Computed values

r²SCAN predicts that strontium aluminum uranium oxide (SrAl2UO6) (No. 31) has a density of 7.43 g/cm³, an energy above competing phases of 71 meV/atom and a cohesive energy of 6.51 eV/atom. r2SCAN+rVV10 gives LuCoGeH2 (P-6m2) a density of 9.30 g/cm³, an energy above competing phases of 74 meV/atom, a cohesive energy of 4.16 eV/atom and a states at Fermi level of 0.37 per eV per atom. r2SCAN+rVV10 gives NbOF3 (No. 44) a density of 4.30 g/cm³ and a cohesive energy of 5.67 eV/atom. r²SCAN predicts that α-AlPO4 has a density of 2.61 g/cm³, an energy above competing phases of -83 meV/atom and a cohesive energy of 5.92 eV/atom. Experiment gives it a density of 2.56 g/cm³ (berlinite). r2SCAN+rVV10 predicts that TlGe2IBr4 (No. 140) has a density of 5.22 g/cm³, an energy above competing phases of 34 meV/atom and a cohesive energy of 2.83 eV/atom. r²SCAN gives lanthanum niobium tungsten oxide (LaNb3WO12) (No. 6) a density of 5.48 g/cm³, an energy above competing phases of 34 meV/atom and a cohesive energy of 6.75 eV/atom. r2SCAN+rVV10 predicts that RbNbOBr4 (No. 5) has a density of 4.33 g/cm³, an energy above competing phases of 2 meV/atom and a cohesive energy of 4.03 eV/atom. optB86b-vdW predicts that Pb2(BF4)IF2 (No. 8) has a density of 6.09 g/cm³ and an energy above competing phases of 4 meV/atom. r2SCAN+rVV10 gives ordered PbAu2Se0.5S1.5 (No. 5) a density of 9.40 g/cm³ and a cohesive energy of 3.61 eV/atom. r²SCAN gives Mg9Tl2Pb2 (P4/mmm) a density of 5.30 g/cm³, an energy above competing phases of 29 meV/atom, a cohesive energy of 2.02 eV/atom and a states at Fermi level of 0.19 per eV per atom. r2SCAN+D4 gives AsOF3 (No. 44) a density of 3.37 g/cm³ and an energy above competing phases of 240 meV/atom. r2SCAN+rVV10 predicts that Rb2P2S6 (No. 71) has a density of 2.65 g/cm³, an energy above competing phases of -62 meV/atom and a cohesive energy of 3.54 eV/atom. GGA-PBE gives LuRh3CdIn (P3m1) a density of 11.30 g/cm³, an energy above competing phases of -13 meV/atom, a cohesive energy of 4.63 eV/atom and a states at Fermi level of 0.26 per eV per atom. r2SCAN+rVV10 gives Li2BaMg2Ge2 (R-3m) a density of 3.63 g/cm³, a cohesive energy of 2.97 eV/atom and a states at Fermi level of 0.061 per eV per atom. r²SCAN predicts that CoSnF6 (R-3) has a density of 4.54 g/cm³, an energy above competing phases of -71 meV/atom and a cohesive energy of 4.21 eV/atom. r²SCAN predicts that Cs2PbSF2 (No. 31) has a density of 5.47 g/cm³ and a cohesive energy of 3.59 eV/atom.